Q: What does r²SCAN give for Sr5Pd4 (C2/m)?
A: The volume of the conventional unit cell (18 atoms) is 542.3 Å³.

Task: estimate the PET-MAD-S 1.6 (machine-learned potential) result for Cs3RbK2P2 (P3m1).
Answer: cell volume V 329.7 Å³ and number of atoms in the cell 8

Task: estimate the MACE-MPA-0 (machine-learned potential) result for BaCaZr2O6 (Amm2).
Answer: volume of the conventional unit cell (20 atoms) 301.8 Å³ and volume per atom 15.09 Å³

Task: estimate the HSE result for In2NiY (Cmcm, #63).
Answer: volume of the conventional unit cell 329.8 Å³ and number of formula units Z 4

Q: What does PET-MAD-S 1.6 (machine-learned potential) give for Zn2SrSb2 (P-3m1, #164)?
A: The unit cell volume (5 atoms) is 135.9 Å³.

Task: estimate the r²SCAN result for Y3AlI3 (P-31m).
Answer: cell volume (Z = 2) 501.8 Å³

Q: What does r²SCAN give for Mg3Hg2S5 (R3m, #160)?
A: The unit cell volume (hexagonal axes) is 719.6 Å³, the number of atoms in the cell is 30 and the volume per atom is 23.99 Å³.

Task: estimate the r²SCAN result for Zn2GeSe4 (I-4, #82).
Answer: unit-cell volume 334.5 Å³, number of atoms in the cell 14 and volume per atom 23.89 Å³

Q: What does r²SCAN give for Tl3BiTe4 (I4/mmm)?
A: The volume of the conventional unit cell is 540.0 Å³ and the number of atoms in the cell is 16.

Task: estimate the DFT-LDA result for MgIn2S4 (Fd-3m).
Answer: volume of the conventional unit cell (Z = 8) 1229 Å³

Task: estimate the PET-OMat-S (machine-learned potential) result for Co4Ir2MoW (Amm2, #38).
Answer: unit cell volume 204.3 Å³ and number of formula units Z 2

Q: What does r²SCAN give for Cu2NiCo3 (P-6m2, #187)?
A: The unit-cell volume (Z = 1) is 65.44 Å³.

Q: What does r²SCAN give for lanthanum monosilicide (Cmcm, #63)?
A: The volume of the unit cell is 207.4 Å³, the number of formula units Z is 4 and the volume per atom is 25.93 Å³.

Task: estimate the r²SCAN result for cadmium germanium diphosphide (Pna21, #33).
Answer: unit cell volume 360.0 Å³ and number of formula units Z 4

Task: estimate the r²SCAN result for Al2Pb2Ba3O10 (P-3m1, #164).
Answer: unit cell volume 297.3 Å³ and number of atoms in the cell 17

Q: What does r²SCAN give for ReNbCrBa2KO9 (P63mc, #186)?
A: The conventional cell volume (30 atoms) is 399.0 Å³ and the volume per atom is 13.30 Å³.

Q: What does r²SCAN give for MgZn2Bi2 (P-3m1)?
A: The unit-cell volume (5 atoms) is 126.4 Å³ and the volume per atom is 25.28 Å³.

Q: What does SevenNet-l3i5 (machine-learned potential) give for HMnOI (Cmc21)?
A: The unit cell volume is 279.5 Å³, the number of atoms in the cell is 16 and the volume per atom is 17.47 Å³.

Q: What does MS0 give for ZrCaPI (R3m, #160)?
A: The unit cell volume (hexagonal axes) is 310.5 Å³, the number of atoms in the cell is 12 and the volume per atom is 25.87 Å³.

Q: What does r2SCAN+rVV10 give for Y3AsTe2 (Immm, #71)?
A: The unit cell volume is 329.6 Å³ and the number of formula units Z is 2.

Task: estimate the r²SCAN result for anhydrous magnesium perchlorate (C2/m, #12).
Answer: unit-cell volume 305.6 Å³ and number of formula units Z 2

Task: estimate the GGA-PBEsol result for NiAs-type magnesium monosulfide (P63/mmc, #194).
Answer: conventional cell volume (4 atoms) 69.80 Å³ and volume per atom 17.45 Å³

Task: estimate the r²SCAN result for AlGa5Ti4 (P4/m, #83).
Answer: unit cell volume (10 atoms) 155.9 Å³

Q: What does MACE-MPA-0 (machine-learned potential) give for Al2InYO6 (R32, #155)?
A: The unit-cell volume (hexagonal axes, Z = 3) is 311.4 Å³ and the volume per atom is 10.38 Å³.